AgGaGeS4 [I-4] / PET-OMAD-S (machine-learned potential) / formation energy -0.45 eV per atom
SrAg2SeS [I4cm] / r²SCAN+rVV10 / formation energy -0.94 eV per atom
Ti3Se5Te [P3m1] / r²SCAN+rVV10 / formation energy -1.23 eV per atom
In4AsSb3 [P3m1] / LAK (remark: doubtful: it includes the strain energy of another functional's geometry) / formation energy -0.32 eV per atom
In4Sb2Se9 [Cm] / MS-PBEl (remark: doubtful: it includes the strain energy of another functional's geometry) / formation energy -0.37 eV per atom
W3Ta2CN4 [P3m1] / DFT-PBEsol / formation energy -0.72 eV per atom
YV2Sn2 [I4/mmm] / DFT (LDA) / formation energy -0.22 eV per atom
Sn3Ge7Si2 [Cm] / rev-vdW-DF2 / formation energy 0.10 eV per atom
NbBr5 [P-1] / r²SCANh / formation energy -1.05 eV per atom; vs experiment: NbBr5 (phase not stated): formation enthalpy -133 kcal/mol (298 K)
C16H12N2 [P2_1/c] / r²SCAN+rVV10 / formation energy -0.02 eV per atom
antifluorite Mg2Ge / DFT (r2SCAN) / formation energy -0.35 eV per atom; vs experiment: formation enthalpy -27.53 kcal/mol (298 K)
ThCrAsO6 [P-31c] / r²SCAN+U / formation energy -2.67 eV per atom
RhCuNaF6 [P4_2nm] / r²SCAN+U / formation energy -2.11 eV per atom
Ba3Sr2CaS6 [C2/m] / r²SCAN+rVV10 / formation energy -2.44 eV per atom
Al4Ag3La2Ge [P-4m2] / PET-OMat-S (machine-learned potential) / formation energy -0.42 eV per atom
KCu2H3P2O8F2 [C2/m] / r²SCAN+U / formation energy -1.91 eV per atom
HfSi [Cmcm] / DFT (r2SCAN) / formation energy -0.85 eV per atom; vs experiment: HfSi (Pnma): formation enthalpy -142 kJ/mol, or -0.737 eV/atom (298 K)
Pt4LiCa2Ge3 [P-4m2] / MS-B86bl / formation energy -0.83 eV per atom
As2Se2S [C2/m] / r²SCAN+D4 / formation energy -0.13 eV per atom
MgSn3As2Br2 [P-3m1] / r²SCAN+rVV10 / formation energy -0.59 eV per atom
Sc2AlCrO6 [R3] / r²SCAN+U / formation energy -3.37 eV per atom
GaInLiNaS4 [C2] / DFT-PBEsol / formation energy -0.89 eV per atom
Mg2Cd2S3Se [R3m] / SOGGA / formation energy -0.92 eV per atom
Au8Ag2Mg [C2/m] / DFT (r2SCAN) / formation energy -0.19 eV per atom
V15Al [Pm-3m] / DFT (r2SCAN) / formation energy -0.05 eV per atom
ZnPt2Mg [P4/mmm] / DFT (r2SCAN) / formation energy -0.78 eV per atom
ZrAu2 [I4/mmm] / HSE06+D3 / formation energy -0.65 eV per atom
Hf3BN2 [Immm] / DFT (r2SCAN) / formation energy -1.57 eV per atom
Pu2ScLi3Te6 [C2/m] / r²SCAN+rVV10 / formation energy -1.33 eV per atom
CrRbSe2O8 [P-3] / DFT-PBEsol / formation energy -1.21 eV per atom
Ti3La2O9 [I23] / DFT (r2SCAN) / formation energy -3.47 eV per atom
Nb3Te5 [P1] / r²SCAN+rVV10 / formation energy -0.51 eV per atom